Computed values

BiTh3Se4I (Pm) | HSEsol | cell volume per atom: 26.8 Å^3/atom
MnP4 (C2/c) | DFT (r2SCAN) (remark: the magnetic order is undecided) | maximum local moment m_max: 1.21 μ_B | saturation magnetisation μ_0M_s: 0.00 T | magnitude of the spin polarisation P at the Fermi energy: 0.0 % | ferromagnetic stabilization energy relative to the lowest competing magnetic order: -4 meV per magnetic atom